DFT results

compound & space group & functional & d$_{NN}$(C–Br) [Å] \\
\hline
triclinic C$_{6}$H$_{9}$BrN$_{2}$O$_{6}$P$_{2}$ & P-1 & r2SCAN+rVV10 & 1.88 \\